First-principles data

PET-MAD corrected by r2SCAN, by classical dynamics at 300 K gives CsAlTiO4 in F-43m (temperature: 1200) a linear thermal expansivity at room temperature by molecular dynamics using an interatomic potential corrected by density functional theory of -2.3 10⁻⁶/K.